BaAgPdZn2 (No. 22) by r²SCAN → volume of the unit cell 440.7 Å³, number of formula units Z 4
alpha-quartz silica by AM05 → cell volume 120.4 Å³, number of atoms in the cell 9
Sn2GeSi7 (No. 44) by r²SCAN → volume of the unit cell (20 atoms) 459.2 Å³, volume per atom 22.96 Å³
β-LiPb (No. 221) by revPBE → cell volume V (Z = 1) 47.25 Å³
TlSe-type InGaSe2 (I4/mcm) by PET-MAD-S 1.6 (machine-learned potential) → volume of the unit cell 417.1 Å³, number of atoms in the cell 16
Co2MnIn (No. 225) by PBEsol → conventional cell volume 203.8 Å³, number of atoms in the cell 16, volume per atom 12.74 Å³
Y4Se3 (No. 166) by PBEsol → cell volume V (hexagonal axes, 21 atoms) 522.0 Å³
SiC (P63/mmc) by LDA → cell volume V (Z = 2) 33.15 Å³
Li7Ta11N16 (No. 10) by r²SCAN → conventional cell volume 334.6 Å³, number of formula units Z 1, volume per atom 9.840 Å³
Si3C2Ge (No. 4) by r²SCAN → unit cell volume 159.1 Å³, number of atoms in the cell 12
WMo2Ru5 (No. 42) by SG4 → unit cell volume 452.0 Å³, number of atoms in the cell 32
lanthanum lutetium oxide (No. 156) by r²SCAN → cell volume (Z = 1) 73.02 Å³